Computed values

A15 Ta3Au (Pm-3n)
functional: SevenNet-0 (machine-learned potential)
unit cell volume (8 atoms): 144.6 Å³

tantalum pentoxide (Ta2O5) (C2/m)
functional: PBEsol
unit-cell volume: 250.9 Å³
number of formula units Z: 2

LiMgHf2B5 (R-3m)
functional: r2SCAN
unit cell volume (hexagonal axes): 633.4 Å³
number of formula units Z: 6
volume per atom: 11.73 Å³

BeCrVO4 (Pnma)
functional: r2SCAN
volume of the unit cell: 255.6 Å³
number of atoms in the cell: 28

In2AlAs2Sb (Cm)
functional: TPSSh
unit-cell volume: 343.5 Å³
number of formula units Z: 2

NdMnAsTe (Pmmn)
functional: r2SCAN+rVV10
unit cell volume (8 atoms): 211.3 Å³
volume per atom: 26.41 Å³

ordered InSe0.5S0.5 (P3m1)
functional: PBE+D3(BJ)
unit cell volume: 221.6 Å³
number of atoms in the cell: 8

Sr7Pt3 (Pnma)
functional: r2SCAN
unit cell volume (40 atoms): 1395 Å³

Ba2PtPd (P21/m)
functional: r2SCAN
volume of the unit cell (8 atoms): 239.9 Å³

Zn2MnSnO6 (Imma)
functional: r2SCAN+U+rVV10
unit cell volume (Z = 8): 904.0 Å³

ScPbSe2I (I-4m2)
functional: RPBE+SOC
volume of the conventional unit cell: 369.7 Å³
number of formula units Z: 2
volume per atom: 36.97 Å³

Cd2Si (Fm-3m)
functional: LAK
unit cell volume: 280.6 Å³
number of formula units Z: 4

LaSc2NS2 (P-3m1)
functional: PBEsol
unit-cell volume (6 atoms): 101.2 Å³

B2 MgSc
functional: LDA
cell volume (2 atoms): 43.09 Å³
volume per atom: 21.55 Å³

ordered Sn0.25Si0.75 (P3m1)
functional: PBEsol
unit-cell volume: 369.4 Å³
number of atoms in the cell: 16

bismuth oxysulfide (Bi2O2S) (Cmce)
functional: r2SCAN+D4
volume of the unit cell (Z = 4): 353.6 Å³
volume per atom: 17.68 Å³

Cs2Ba3SnCl4 (Immm)
functional: HSEsol
volume of the conventional unit cell: 780.4 Å³
number of atoms in the cell: 20
volume per atom: 39.02 Å³

MgIrZn2 (I4/mmm)
functional: PET-MAD-S 1.6 (machine-learned potential)
unit-cell volume (Z = 2): 114.3 Å³

Y6WO12 (R-3)
functional: HSE06
volume of the unit cell (hexagonal axes): 765.4 Å³
number of formula units Z: 3
volume per atom: 13.43 Å³

Zr2C (R-3m)
functional: HSEsol
volume of the conventional unit cell (hexagonal axes, 9 atoms): 151.5 Å³

Ta4CuPt3Al8 (Immm)
functional: PET-OMat-S (machine-learned potential)
unit cell volume (32 atoms): 508.7 Å³
volume per atom: 15.90 Å³

C20H14Te2 (C2/c)
functional: r2SCAN+rVV10
volume of the unit cell: 1580 Å³
number of formula units Z: 4

sulfur (S) (P42/mnm)
functional: SCAN+rVV10
remark: doubtful: the k-mesh, or the interpolation on it, may be too coarse
unit cell volume (4 atoms): 91.65 Å³

Ca3B2O4F4 (C2)
functional: r2SCAN+rVV10
unit cell volume (26 atoms): 311.5 Å³

Ag3Ti3S8 (R-3m)
functional: r2SCAN
conventional cell volume (hexagonal axes): 843.4 Å³
number of atoms in the cell: 42
volume per atom: 20.08 Å³

niobium carbide (NbC) (P-6m2)
functional: OFR2
unit cell volume (Z = 1): 23.02 Å³

AlB5N6 (P3m1)
functional: r2SCAN+D3(BJ)
cell volume: 124.2 Å³
number of formula units Z: 1

HfVInC (P-6m2)
functional: r2SCAN
volume of the conventional unit cell: 124.2 Å³
number of formula units Z: 2
volume per atom: 15.53 Å³

TaW2 (Fmmm)
functional: PBE
unit cell volume (Z = 4): 201.4 Å³

MgScTi (P4/nmm)
functional: HISS
unit cell volume: 127.7 Å³
number of formula units Z: 2
volume per atom: 21.29 Å³

NaReO4 (Cmcm)
functional: r2SCAN
unit cell volume: 393.1 Å³
number of atoms in the cell: 24
volume per atom: 16.38 Å³

NaCuHfS3 (Cmcm)
functional: r2SCAN
unit-cell volume (24 atoms): 463.2 Å³